DFT results

B2 Ga3 P5 (Imm2)
functional: LDA
conventional cell volume (Z = 2): 319.5 Å³

As1 N4 O4 Sb3 (P1)
functional: r2SCAN
conventional cell volume (12 atoms): 223.9 Å³

LiLaSi (P4/nmm)
functional: rev-vdW-DF2
conventional cell volume: 133.7 Å³
number of formula units Z: 2
volume per atom: 22.28 Å³

Al3 Ta1 Ti4 (P4/mmm)
functional: r2SCAN
conventional cell volume (8 atoms): 131.3 Å³

F6 K2 Mo1 (I4/mmm)
functional: r2SCAN
conventional cell volume: 292.1 Å³
number of formula units Z: 2

Ni1 Se6 Ta2 (P-3m1)
functional: r²SCAN+rVV10
conventional cell volume: 190.2 Å³
number of formula units Z: 1

Ba1 S12 Sr7 Zn4 (Pm)
functional: PET-MAD-S 1.6+D3(BJ) (machine-learned potential)
conventional cell volume: 565.7 Å³
number of atoms in the cell: 24
volume per atom: 23.57 Å³

hexagonal close-packed Y
functional: BEEF-vdW
conventional cell volume: 65.60 Å³
number of atoms in the cell: 2

Ag1 F4 K2 (C2/m)
functional: PBE
conventional cell volume: 250.1 Å³
number of formula units Z: 2
volume per atom: 17.87 Å³

P2 Sr3 (P-3m1)
functional: PBEsol
conventional cell volume (5 atoms): 147.2 Å³

beta-brass (CuZn) (Pm-3m)
functional: r2SCAN
conventional cell volume (Z = 1): 25.07 Å³
volume per atom: 12.53 Å³

Al3 Mo3 Nb1 Ta2 Ti3 (Cmm2)
functional: PET-OMAD-S (machine-learned potential)
conventional cell volume (24 atoms): 385.3 Å³

Mo1 N1 Ti1 (Pmn2<sub>1</sub>)
functional: PET-OMAD-S (machine-learned potential)
conventional cell volume: 70.35 Å³
number of formula units Z: 2

Al2 Ru1 (Fm-3m)
functional: HSE12s
conventional cell volume: 193.2 Å³
number of formula units Z: 4
volume per atom: 16.10 Å³

Ge4 S1 Se2 Te1 (P4mm)
functional: r2SCAN
conventional cell volume: 188.5 Å³
number of atoms in the cell: 8

Cr1 Ti2 (Cmcm)
functional: HISS
conventional cell volume (Z = 4): 181.3 Å³
volume per atom: 15.11 Å³

Al3 Au4 (I4/mmm)
functional: PBEsol
conventional cell volume: 227.3 Å³
number of formula units Z: 2

B1 LiCl
functional: rev-vdW-DF2
conventional cell volume (8 atoms): 134.1 Å³

N (P4<sub>2</sub>/mnm)
functional: HSE06+D3
remark: doubtful: two programs disagree under rev-vdW-DF2
conventional cell volume: 84.07 Å³
number of atoms in the cell: 4
volume per atom: 21.02 Å³

La2AuZnSi2 (P-6m2)
functional: PBEsol
conventional cell volume (6 atoms): 134.1 Å³

YOCl (R-3m)
functional: HSE06+D3
conventional cell volume (hexagonal axes): 350.3 Å³
number of atoms in the cell: 18

delta-Ni<sub>2</sub>Si
functional: PET-OMat (a learned potential that was trained on PBE), at its own relaxed structure and not DFT's
conventional cell volume (12 atoms): 131.4 Å³
volume per atom: 10.95 Å³

Ag1 La1 Y4 (P4/mmm)
functional: optB86b-vdW
conventional cell volume (6 atoms): 177.1 Å³
volume per atom: 29.51 Å³

Hg3 Mg1 S2 Te2 (P3m1)
functional: PET-OMAD-S (machine-learned potential)
conventional cell volume (8 atoms): 232.2 Å³